Within DFT (PBEsol), chalcopyrite LISe is found to have a volume of the conventional unit cell of 412.9 Å³ and a number of atoms in the cell of 16. Within DFT-LDA, TiSiO4 (space group P2) is found to have a volume of the unit cell of 253.7 Å³ and a number of formula units Z of 3.